Computed values

[r2SCAN] orthorhombic Cu2Co3PtAl2 [Pmmm]: unit-cell volume (8 atoms) = 98.23 Å³
[r2SCAN] cubic HfMn4Zn [F-43m] (remark: doubtful: a missing or small moment may come from starting with too little spin, or none): conventional cell volume (Z = 4) = 305.2 Å³
[vdW-DF] tetragonal MnGaGe [P4/nmm]: unit cell volume = 100.1 Å³, number of formula units Z = 2
[PBEsol] triclinic Zn2Cd3HgS4Se2 [P1]: unit cell volume = 286.6 Å³, number of formula units Z = 1
[TM] γ′-Fe3PtN: unit cell volume (5 atoms) = 55.77 Å³, volume per atom = 11.15 Å³
[vdW-DF2] rhombohedral Ca2P [R-3m]: cell volume (hexagonal axes) = 319.9 Å³, number of formula units Z = 3
[r2SCAN+rVV10] trigonal Cs2Na [P-3m1]: unit-cell volume (Z = 1) = 270.5 Å³
[PBE] tetragonal HfNbO4 [I-4m2]: volume of the conventional unit cell = 165.4 Å³, number of atoms in the cell = 12, volume per atom = 13.79 Å³
[SevenNet-0 (machine-learned potential)] orthorhombic GeO2 [C222_1]: unit cell volume (24 atoms) = 406.7 Å³
[PBEsol] trigonal In3AlAs4 [P3m1]: conventional cell volume (8 atoms) = 214.5 Å³
[r2SCAN] monoclinic RhOF [P2_1/c]: conventional cell volume (Z = 4) = 133.3 Å³, volume per atom = 11.11 Å³
[r2SCAN] TbPdAl [P-62m]: unit cell volume = 178.4 Å³, number of atoms in the cell = 9, volume per atom = 19.82 Å³
[r2SCAN+D3(BJ)] orthorhombic LaAlO3 [Imma]: cell volume (Z = 4) = 216.0 Å³
[PBEsol] monoclinic GaInAsSb [C2/m]: volume of the unit cell = 179.6 Å³, number of atoms in the cell = 8
[r2SCAN] hexagonal FeF3 [P6_322]: unit cell volume = 93.68 Å³, number of atoms in the cell = 8
[r2SCAN] triclinic Mg2TiO4 [P-1]: unit cell volume = 81.07 Å³, number of formula units Z = 1, volume per atom = 11.58 Å³
[r2SCAN] orthorhombic RuSi2 [Immm]: volume of the unit cell = 83.74 Å³, number of formula units Z = 2
[r2SCAN] hexagonal K2SiF6: unit cell volume = 247.9 Å³, number of formula units Z = 2, volume per atom = 13.77 Å³
[r2SCAN] hexagonal Cu7Ag [P-6m2]: unit-cell volume = 98.27 Å³, number of atoms in the cell = 8
[PET-OMAD-S (machine-learned potential)] monoclinic CdZn4Se4Te [Cm]: cell volume V = 490.4 Å³, number of formula units Z = 2
[PET-OMAD-S (machine-learned potential)] orthorhombic Ag6SnGe [Pmm2]: cell volume = 139.3 Å³, number of atoms in the cell = 8
[PBEsol] hexagonal Sc2In [P6_3/mmc]: unit cell volume = 133.5 Å³, number of formula units Z = 2
[LDA] NiAs-type MoN: volume of the conventional unit cell = 39.15 Å³, number of formula units Z = 2
[PET-MAD-S 1.6 (machine-learned potential)] orthorhombic Sr3Cd2Sn2 [Immm]: cell volume V (14 atoms) = 463.9 Å³, volume per atom = 33.14 Å³
[SevenNet-0 (machine-learned potential)] cubic PdCuGa2 [Fm-3m]: unit cell volume = 232.3 Å³, number of formula units Z = 4, volume per atom = 14.52 Å³
[PBEsol] tetragonal In5GaSb6 [P-4m2]: unit-cell volume (12 atoms) = 404.0 Å³, volume per atom = 33.66 Å³
[PBE+D4] CdTe: cell volume V (Z = 4) = 281.2 Å³, volume per atom = 35.14 Å³
[r2SCAN+D3(BJ)] monoclinic Au4Ag2Cd3 [C2/m]: unit cell volume (18 atoms) = 328.3 Å³
[PBE+U] CuAl2O4 spinel: cell volume V = 541.2 Å³, number of formula units Z = 8
[r2SCAN] Al2AsSb [Pmm2]: unit cell volume (12 atoms) = 312.5 Å³
[PBEsol] trigonal InGaAl2P4 [P3m1]: unit cell volume = 172.3 Å³, number of atoms in the cell = 8
[PBE] orthorhombic Ca2Pt [Pnnm]: cell volume (6 atoms) = 190.9 Å³